Computed values

Q: What does r2SCAN give for monoclinic Ba2Si3O8 (P21/c, no. 14)?
A: The STH binding energy is 1.20 eV, the position of the hole polaron level relative to the valence band edge is 2.71 eV and the O-centered hole polaron level depth is 2.71 eV.